Computed values

Compound  Space group  Functional  ρλ figure of merit along the worst transport axis [×10⁻¹⁶ Ω m²]  Degree of spin polarization of the current [%]
orthorhombic NaCuMnSe2S  Cmcm  DFT (r2SCAN)  67.2  73